* As1 Lu1 Te1 (P4/nmm, no. 129): HSE06 N(E) within ~0.2 eV of E$_{F}$ 0.268 states/eV per atom
* (101)-oriented Ir2 Mg1 Y3 surface (P4/mmm, no. 123), 9.9 Å thick: r2SCAN N(E) within ~0.2 eV of E$_{F}$ 0.727 states/eV per atom
* HgTe (P63/mmc), at 2 GPa: PBEsol N(E) within ~0.2 eV of E$_{F}$ 0.498 states/eV per atom, mean magnitude of the group velocity on the Fermi surface 3.801 10⁵ m/s
* Nb1 Ni1 Rh1 (P6$_{3}$/mmc, no. 194): r2SCAN N(E) within ~0.2 eV of E$_{F}$ 0.515 states/eV per atom
* FePt2Ni (Pmmm): r2SCAN N(E) within ~0.2 eV of E$_{F}$ 0.754 states/eV per atom, mean magnitude of the group velocity on the Fermi surface 3.868 10⁵ m/s, spin polarization P close to the Fermi level -59.94 %, largest on-site spin moment 3.385 μ_B, m$_{L}$ (most magnetic element) 0.071 μ_B
* (0001)-oriented Sn1 Te2 surface (P-3m1, no. 164), 11.3 Å thick: PBEsol N(E) within ~0.2 eV of E$_{F}$ 0.398 states/eV per atom
* C3 Si1 Ta1 V1 (P3m1, no. 156): PBEsol N(E) within ~0.2 eV of E$_{F}$ 0.460 states/eV per atom
* Pb2NbO4 (I4/mmm), on the lattice of Ba2NbO4: WC N(E) within ~0.2 eV of E$_{F}$ 0.422 states/eV per atom
* KDyTe2 (R-3m): HSE06 (remark: doubtful: the run may have ended in a false, metastable or unconverged electronic or spin state) N(E) within ~0.2 eV of E$_{F}$ 0.769 states/eV per atom, spin polarization P close to the Fermi level -91.42 %
* SrPtIn6 (P4/mmm): PBEsol N(E) within ~0.2 eV of E$_{F}$ 0.327 states/eV per atom
* C3 Mo1 Ta1 Ti1 (P3m1, no. 156), under an applied pressure of 16 GPa: HSE06 N(E) within ~0.2 eV of E$_{F}$ 0.240 states/eV per atom
* In3 La1 Pd2 Rh1 Y2 (Amm2, no. 38): PBEsol N(E) within ~0.2 eV of E$_{F}$ 0.716 states/eV per atom
* Hg3 Pt3 Sc2 Zr1 (Amm2, no. 38): vdW-DF3-opt1 N(E) within ~0.2 eV of E$_{F}$ 0.749 states/eV per atom
* As1 Ce2 Cl2 I1 (P4mm, no. 99): LDA N(E) within ~0.2 eV of E$_{F}$ 3.688 states/eV per atom, spin polarization P close to the Fermi level 96.56 %, largest on-site spin moment 0.971 μ_B
* Cd3 Se1 Sn2 Te4 (I4mm, no. 107): LDA N(E) within ~0.2 eV of E$_{F}$ 0.206 states/eV per atom
* PdAu2CuIn2 (P3m1): vdW-DF2 N(E) within ~0.2 eV of E$_{F}$ 0.254 states/eV per atom